DFT results

We ran GGA-PBEsol on Rb2CdF2I2 (I4/mmm) (-1% equibiaxial strain in (001)) and found that its wavenumber of the lowest-lying optical phonon at the Brillouin zone centre (negative if imaginary) is 36.60 cm⁻¹, its one-third of the trace of the high-frequency dielectric tensor is 3.452, its long-wavelength index of refraction (isotropic average) is 1.858 and its birefringence Δn (ne − no) is 0.155. We ran HSE03 on TiNH (F-43m) (under +3% shear between [001] and [110]) and found that its wavenumber of the lowest-lying optical phonon at the Brillouin zone centre (negative if imaginary) is 197.6 cm⁻¹. We ran HSE on SrN6 (Fddd) (under 7.5 GPa) and found that its wavenumber of the lowest-lying optical phonon at the Brillouin zone centre (negative if imaginary) is -53.65 cm⁻¹. When CaAs3 (C2/m) is calculated with GGA-PBEsol, the wavenumber of the lowest-lying optical phonon at the Brillouin zone centre (negative if imaginary) is 54.18 cm⁻¹.